crystal	space group	case	functional	result
Ti₃PN	Cmcm	(130) facet	RPBE	Ead of H using RPBE -1.11 eV; *OH adsorption energy ΔE from RPBE -1.863 eV; ΔE(*H) − ΔE(*OH) (GGA-RPBE) 0.75 eV
Ru₇Ta₆	P1̄	(001) facet, slab: large	RPBE	Ead of H using RPBE -0.29 eV
Pt3Ge2	Pnma	-	RPBE	Ead of H using RPBE -0.21 eV